compound & symmetry & theory & result \\
\hline
orthorhombic Sr$_{3}$InAlSn$_{2}$ & Imm2, #44 & r²SCAN & mean atoms-in-molecules (AIM) basin volume for Sr 22.7 Å^3; mean atoms-in-molecules (AIM) basin volume for In 37.9 Å^3; mean atoms-in-molecules (AIM) basin volume for Al 23.0 Å^3; mean atoms-in-molecules (AIM) basin volume for Sn 50.9 Å^3 \\
orthorhombic Ta$_{2}$NiP & Amm2, #38 & r²SCAN & mean atoms-in-molecules (AIM) basin volume for Ta 14.2 Å^3; mean atoms-in-molecules (AIM) basin volume for Ni 12.7 Å^3; mean atoms-in-molecules (AIM) basin volume for P 16.0 Å^3 \\
YB2C & P42/mbc & r²SCAN & mean atoms-in-molecules (AIM) basin volume for Y 13.4 Å^3; mean atoms-in-molecules (AIM) basin volume for B 7.8 Å^3; mean atoms-in-molecules (AIM) basin volume for C 14.2 Å^3 \\
La2ScAl & P21/m & r²SCAN & mean atoms-in-molecules (AIM) basin volume for La 29.4 Å^3; mean atoms-in-molecules (AIM) basin volume for Sc 20.7 Å^3; mean atoms-in-molecules (AIM) basin volume for Al 34.4 Å^3 \\
monoclinic Sr$_{7}$Pd$_{4}$O$_{15}$ & Pc, #7 & r²SCAN & mean atoms-in-molecules (AIM) basin volume for Sr 16.8 Å^3; mean atoms-in-molecules (AIM) basin volume for Pd 10.8 Å^3; mean atoms-in-molecules (AIM) basin volume for O 13.7 Å^3 \\
Al2 Au4 La1 Mg1 & R-3m & r²SCAN & mean atoms-in-molecules (AIM) basin volume for La 21.9 Å^3; mean atoms-in-molecules (AIM) basin volume for Mg 5.2 Å^3; mean atoms-in-molecules (AIM) basin volume for Au 27.6 Å^3; mean atoms-in-molecules (AIM) basin volume for Al 9.8 Å^3 \\
monoclinic Mg$_{3}$Ag$_{4}$Ga$_{4}$ & C2/m, #12 & r²SCAN & mean atoms-in-molecules (AIM) basin volume for Mg 6.5 Å^3; mean atoms-in-molecules (AIM) basin volume for Ag 22.5 Å^3; mean atoms-in-molecules (AIM) basin volume for Ga 21.6 Å^3 \\
rhombohedral YPdAl$_{4}$Ge$_{2}$ & R$\bar{3}$m, #166 & r²SCAN & mean atoms-in-molecules (AIM) basin volume for Y 16.4 Å^3; mean atoms-in-molecules (AIM) basin volume for Pd 35.8 Å^3; mean atoms-in-molecules (AIM) basin volume for Al 8.6 Å^3; mean atoms-in-molecules (AIM) basin volume for Ge 34.3 Å^3 \\
orthorhombic strontium orthogermanate (Sr$_{2}$GeO$_{4}$) & Ama2, #40 & r²SCAN & mean atoms-in-molecules (AIM) basin volume for Sr 17.5 Å^3; mean atoms-in-molecules (AIM) basin volume for Ge 8.0 Å^3; mean atoms-in-molecules (AIM) basin volume for O 16.4 Å^3 \\
monoclinic MnPdAsO$_{6}$ & C2/c, #15 & r2SCAN+U & mean atoms-in-molecules (AIM) basin volume for Mn 8.3 Å^3; mean atoms-in-molecules (AIM) basin volume for Pd 10.5 Å^3; mean atoms-in-molecules (AIM) basin volume for As 5.8 Å^3; mean atoms-in-molecules (AIM) basin volume for O 11.1 Å^3 \\
FeCo7 & Fmmm & r²SCAN & mean atoms-in-molecules (AIM) basin volume for Fe 10.6 Å^3; mean atoms-in-molecules (AIM) basin volume for Co 11.0 Å^3 \\
Mg3Ge2O5(OH)4 & P31m & r2SCAN+rVV10 & mean atoms-in-molecules (AIM) basin volume for Mg 4.6 Å^3; mean atoms-in-molecules (AIM) basin volume for Ge 7.8 Å^3; mean atoms-in-molecules (AIM) basin volume for O 16.2 Å^3; mean atoms-in-molecules (AIM) basin volume for H 2.5 Å^3 \\
tetragonal Y$_{2}$MnCuC & P4/mmm, #123 & r²SCAN & mean atoms-in-molecules (AIM) basin volume for Y 16.1 Å^3; mean atoms-in-molecules (AIM) basin volume for Mn 17.8 Å^3; mean atoms-in-molecules (AIM) basin volume for Cu 28.2 Å^3; mean atoms-in-molecules (AIM) basin volume for C 15.2 Å^3 \\
rhombohedral Cs$_{4}$CdBi$_{2}$ & R$\bar{3}$m, #166 & r2SCAN+rVV10 & mean atoms-in-molecules (AIM) basin volume for Cs 47.6 Å^3; mean atoms-in-molecules (AIM) basin volume for Cd 40.4 Å^3; mean atoms-in-molecules (AIM) basin volume for Bi 70.0 Å^3 \\
monoclinic Cr$_{2}$Rh$_{6}$Pt & C2/m, #12 & r²SCAN & mean atoms-in-molecules (AIM) basin volume for Cr 9.6 Å^3; mean atoms-in-molecules (AIM) basin volume for Rh 14.7 Å^3; mean atoms-in-molecules (AIM) basin volume for Pt 16.8 Å^3 \\
rhombohedral KLi$_{2}$SbI$_{6}$ & R$\bar{3}$, #148 & r2SCAN+rVV10 & mean atoms-in-molecules (AIM) basin volume for K 23.1 Å^3; mean atoms-in-molecules (AIM) basin volume for Li 4.2 Å^3; mean atoms-in-molecules (AIM) basin volume for Sb 22.8 Å^3; mean atoms-in-molecules (AIM) basin volume for I 51.7 Å^3 \\
La2WCrC3 & Cm & r²SCAN & mean atoms-in-molecules (AIM) basin volume for La 21.0 Å^3; mean atoms-in-molecules (AIM) basin volume for W 16.6 Å^3; mean atoms-in-molecules (AIM) basin volume for Cr 11.4 Å^3; mean atoms-in-molecules (AIM) basin volume for C 14.0 Å^3 \\
Mg5Pd6Bi & Cmmm & r²SCAN & mean atoms-in-molecules (AIM) basin volume for Mg 5.7 Å^3; mean atoms-in-molecules (AIM) basin volume for Pd 24.8 Å^3; mean atoms-in-molecules (AIM) basin volume for Bi 22.4 Å^3 \\
monoclinic La$_{2}$Au$_{2}$In$_{3}$ & C2/m, #12 & r²SCAN & mean atoms-in-molecules (AIM) basin volume for La 23.8 Å^3; mean atoms-in-molecules (AIM) basin volume for Au 28.1 Å^3; mean atoms-in-molecules (AIM) basin volume for In 24.7 Å^3 \\
triclinic Na$_{2}$Mn$_{3}$O$_{7}$ & P$\bar{1}$, #2 & r2SCAN+U & mean atoms-in-molecules (AIM) basin volume for Na 8.8 Å^3; mean atoms-in-molecules (AIM) basin volume for Mn 6.7 Å^3; mean atoms-in-molecules (AIM) basin volume for O 14.2 Å^3 \\
triclinic Li$_{5}$Ca$_{9}$(BO$_{3}$)$_{7}$F$_{2}$ & P1, #1 & r²SCAN & mean atoms-in-molecules (AIM) basin volume for Li 3.1 Å^3; mean atoms-in-molecules (AIM) basin volume for Ca 11.8 Å^3; mean atoms-in-molecules (AIM) basin volume for B 1.6 Å^3; mean atoms-in-molecules (AIM) basin volume for O 16.4 Å^3; mean atoms-in-molecules (AIM) basin volume for F 15.7 Å^3 \\
tetragonal Ta$_{5}$W$_{4}$Fe & P4/mmm, #123 & r²SCAN & mean atoms-in-molecules (AIM) basin volume for Ta 14.8 Å^3; mean atoms-in-molecules (AIM) basin volume for W 18.7 Å^3; mean atoms-in-molecules (AIM) basin volume for Fe 14.8 Å^3 \\
hexagonal TaMnGe & P$\bar{6}$2m, #189 & r²SCAN & mean atoms-in-molecules (AIM) basin volume for Ta 15.4 Å^3; mean atoms-in-molecules (AIM) basin volume for Mn 12.0 Å^3; mean atoms-in-molecules (AIM) basin volume for Ge 17.5 Å^3 \\
orthorhombic SrRu$_{2}$Ga$_{3}$ & Cmcm, #63 & r²SCAN & mean atoms-in-molecules (AIM) basin volume for Sr 19.6 Å^3; mean atoms-in-molecules (AIM) basin volume for Ru 20.7 Å^3; mean atoms-in-molecules (AIM) basin volume for Ga 17.3 Å^3 \\
monoclinic EuYSi$_{2}$O$_{7}$ & C2, #5 & r²SCAN & mean atoms-in-molecules (AIM) basin volume for Eu 15.9 Å^3; mean atoms-in-molecules (AIM) basin volume for Y 13.0 Å^3; mean atoms-in-molecules (AIM) basin volume for Si 2.8 Å^3; mean atoms-in-molecules (AIM) basin volume for O 16.0 Å^3 \\
monoclinic Ce(TeO$_{3}$)$_{2}$ & P2$_{1}$/c, #14 & r²SCAN & mean atoms-in-molecules (AIM) basin volume for Ce 15.4 Å^3; mean atoms-in-molecules (AIM) basin volume for Te 18.2 Å^3; mean atoms-in-molecules (AIM) basin volume for O 14.6 Å^3 \\
orthorhombic C$_{5}$H$_{6}$IN$_{3}$O$_{2}$ & P2$_{1}$2$_{1}$2$_{1}$, #19 & r2SCAN+rVV10 & mean atoms-in-molecules (AIM) basin volume for C 9.6 Å^3; mean atoms-in-molecules (AIM) basin volume for H 4.5 Å^3; mean atoms-in-molecules (AIM) basin volume for O 16.5 Å^3; mean atoms-in-molecules (AIM) basin volume for N 12.4 Å^3; mean atoms-in-molecules (AIM) basin volume for I 56.0 Å^3 \\
orthorhombic Cs$_{3}$ScBi$_{2}$ & Ibam, #72 & r2SCAN+rVV10 & mean atoms-in-molecules (AIM) basin volume for Cs 44.4 Å^3; mean atoms-in-molecules (AIM) basin volume for Sc 15.1 Å^3; mean atoms-in-molecules (AIM) basin volume for Bi 66.1 Å^3 \\
cubic Ta$_{6}$NbGa & Pm$\bar{3}$, #200 & r²SCAN & mean atoms-in-molecules (AIM) basin volume for Ta 17.9 Å^3; mean atoms-in-molecules (AIM) basin volume for Nb 16.9 Å^3; mean atoms-in-molecules (AIM) basin volume for Ga 17.9 Å^3 \\
triclinic Mg$_{2}$In$_{3}$Ga$_{2}$ & P$\bar{1}$, #2 & r²SCAN & mean atoms-in-molecules (AIM) basin volume for Mg 7.7 Å^3; mean atoms-in-molecules (AIM) basin volume for In 29.2 Å^3; mean atoms-in-molecules (AIM) basin volume for Ga 27.4 Å^3 \\
monoclinic Sc$_{6}$PTe$_{3}$Se$_{2}$ & C2/m, #12 & r²SCAN & mean atoms-in-molecules (AIM) basin volume for Sc 11.9 Å^3; mean atoms-in-molecules (AIM) basin volume for P 29.0 Å^3; mean atoms-in-molecules (AIM) basin volume for Te 36.9 Å^3; mean atoms-in-molecules (AIM) basin volume for Se 30.2 Å^3 \\
tetragonal Ba$_{4}$Ga$_{4}$Al & P4$_{2}$/n, #86 & r²SCAN & mean atoms-in-molecules (AIM) basin volume for Ba 37.0 Å^3; mean atoms-in-molecules (AIM) basin volume for Ga 35.1 Å^3; mean atoms-in-molecules (AIM) basin volume for Al 18.6 Å^3 \\